We ran DD-RSH-CAM on a Se_P center in Ba3Si4P6 [P2_1/m, #11] (site 2e at 0.1 0.25 0.41) and found that its ε(+/0) − E_v is 1.13 eV and its E_c − ε(+/0) is 0.00 eV. We ran DFT-r2SCAN on Mg2InGe (magnesium indium germanide) [P2_1/m, #11] and found that its C46 is -3.7 GPa. We ran r2SCAN+rVV10 with HSE06 band edges on Na on Cs's site in Cs2NaErCl6 [Fm-3m] (remark: 4f levels left out) and found that its ε(0/−) − E_v is 6.57 eV and its E_c − ε(0/−) is 0.14 eV. We ran r2SCAN+U on a learned potential's paths on v_Fe migration in NiFeV4O12 (nickel iron vanadium oxide) [C2, #5] (ion charge: 2, path: the easiest) and found that its E_m (hops between the migrating species' own sites only) is 1.74 eV.